Simulation summary

Task: estimate the r2SCAN meta-GGA result for Mg3SnSTe2Se (Cm).
Answer: unit-cell volume 396.7 Å³ and number of atoms in the cell 16

Q: What does DFT-LDA give for Pt₄Cd₃Al (I4/mmm)?
A: The unit-cell volume (16 atoms) is 251.5 Å³ and the volume per atom is 15.72 Å³.

Task: estimate the PET-OMat-S (machine-learned potential) result for FeCo2S4 (C2/m).
Answer: unit-cell volume 191.4 Å³ and number of atoms in the cell 14

Task: estimate the HSEsol result for rhombohedral BiI3 (R-3).
Answer: unit-cell volume (hexagonal axes) 1052 Å³ and number of formula units Z 6

Q: What does MACE-MPA-0 (machine-learned potential) give for α-NaFeO₂ (remark: not the ground state)?
A: The unit-cell volume (hexagonal axes, 12 atoms) is 135.4 Å³.

Q: What does r2SCAN+D3(BJ)-ATM give for Cu₂ZnSnSeTe₃ (Cm)?
A: The unit-cell volume is 429.2 Å³, the number of formula units Z is 2 and the volume per atom is 26.82 Å³.

Task: estimate the r2SCAN+rVV10 result for Cu16Mg8Ge7IrTe32 (C2).
Answer: unit-cell volume (Z = 2) 3571 Å³ and volume per atom 27.90 Å³

Task: estimate the r2SCAN+rVV10 result for Hg3PaSe2Br6 (C2/m).
Answer: unit-cell volume (Z = 2) 800.4 Å³ and volume per atom 33.35 Å³

Task: estimate the r2SCAN+D3(BJ)-ATM+SOC result for C₁₀H₈Cl₂F₂N₂Pt (P1̄).
Answer: unit-cell volume (25 atoms) 292.5 Å³

Task: estimate the MACE-MPA-0 (machine-learned potential) result for AlN.
Answer: unit-cell volume (Z = 2) 42.71 Å³

Q: What does r2SCAN meta-GGA give for Ca₃As₂ (Cmcm)?
A: The unit-cell volume (20 atoms) is 570.2 Å³.

Task: estimate the SCAN result for NaLiAg2HfS4 (P-42m).
Answer: unit-cell volume 217.6 Å³, number of atoms in the cell 9 and volume per atom 24.17 Å³